DFT results

At the r2SCAN with hybrid band edges level, amorphous Ge0.7Al0.3O1.85 on GaN (remark: a learned potential made the glass) shows a valence-edge offset (barrier for holes) of 1.986 eV. According to r2SCAN with HSE06 band edges, a film of Nb3Pb on a-Al2O3 (remark: a learned potential made the glass; doubtful) has a p-type SBH of 4.22 eV. At the r2SCAN with HSE06 band edges level, a film of crystalline Hf3Ti on a-HfSiO4, interfacial oxygen 4.5 nm⁻² (remark: a learned potential made the glass; doubtful) shows a p-type SBH of 4.923 eV. According to r2SCAN with HSE06 band edges, largely disordered CaCr on amorphous Al2O3 (remark: a learned potential made the glass; doubtful) has a p-type SBH of 5.232 eV.